tetragonal ClPmTe (P4/nmm, tetragonal) by r²SCAN+rVV10 (remark: 4f moments left out) → net magnetic moment μ 0.00 μB/atom
orthorhombic F$_{7}$SbZn (Imma, orthorhombic) by DFT (r2SCAN) → net magnetic moment μ 0.00 μB/atom
tetragonal BrS$_{4}$TaTl$_{4}$ (I$\bar{4}$, tetragonal) by rev-vdW-DF2 → net magnetic moment μ 0.00 μB/atom
tetragonal AlIr$_{2}$Mn$_{2}$ (P4/mmm, tetragonal) by DFT (r2SCAN) → net magnetic moment μ 0.03 μB/atom
tetragonal InNbZr$_{2}$ (P4/mmm, tetragonal) by DFT (r2SCAN) → net magnetic moment μ 0.00 μB/atom
tetragonal AlPt$_{4}$Si (P4/mmm, tetragonal) by DFT (PBEsol) → net magnetic moment μ 0.00 μB/atom
monoclinic CrO$_{7}$P$_{2}$ (C2, monoclinic) by r²SCAN+rVV10 → net magnetic moment μ 0.20 μB/atom
cubic NaPrPtSn (F$\bar{4}$3m, cubic) by DFT (r2SCAN) (remark: 4f moments left out) → net magnetic moment μ 0.00 μB/atom
Sr2Hf(CN2)4 (Pmna) by DFT (PBEsol) → net magnetic moment μ 0.00 μB/atom
ThRh6SbAs3 (P-6m2) by DFT (r2SCAN) → net magnetic moment μ 0.00 μB/atom
monoclinic CaCsPS$_{4}$ (P2$_{1}$, monoclinic) by DFT (PBE) → net magnetic moment μ 0.00 μB/atom
rhombohedral Ni$_{3}$S$_{2}$Sb$_{2}$ (R$\bar{3}$m, rhombohedral) by r²SCAN+rVV10 → net magnetic moment μ 0.00 μB/atom